r2SCAN + SOC run on CoTaTe2 (#156) (remark: The undoped crystal's own electrons and holes change the coefficient by 10 μV/K or more up to 10¹⁹ per cm³ at 600 K and up to 10²⁰ at 900 K, and the second set's often at heavier doping and lower temperature too. Those values hang on the gap, and on giving electrons and holes the same relaxation time. r2SCAN usually makes a gap too narrow. HSE06 gives these bands a gap of 0.70 eV) finished: intrinsic Seebeck coefficient along the a axis at 300 K = -277 μV K⁻¹, intrinsic Seebeck coefficient along the a axis at 600 K = -50 μV K⁻¹, intrinsic Seebeck coefficient along the a axis at 900 K = -2 μV K⁻¹, thermopower S (undoped, c direction, 300 K) = 209 μV K⁻¹, thermopower S (undoped, c direction, 600 K) = 133 μV K⁻¹, thermopower S (undoped, c direction, 900 K) = 98 μV K⁻¹